compound, space group, theory, result
Hg4SSe2Te, P-4m2, PET-MAD-S 1.6 (machine-learned potential), unit cell volume 241.5 Å³; number of formula units Z 1; volume per atom 30.19 Å³
Cs2Au2I5Cl, I4mm, MACE-MPA-0 (machine-learned potential), unit cell volume 878.5 Å³; number of formula units Z 2
Ga3Al, Cm, r²SCAN, unit cell volume 154.5 Å³; number of formula units Z 2; volume per atom 19.31 Å³
InAl2Sb3, I-4m2, GGA-PBE, unit cell volume 383.9 Å³; number of formula units Z 2